Computed values

Formula; Space group; Theory; Result
orthorhombic CdCu2O3 (cadmium copper oxide); #65; MACE-MPA-0 (machine-learned potential); "cell volume V 144.9 Å³; number of atoms in the cell 12; volume per atom 12.07 Å³"
monoclinic Hg2Mg2Zn2SSe5; #8; HSE; "cell volume V 615.1 Å³; number of atoms in the cell 24"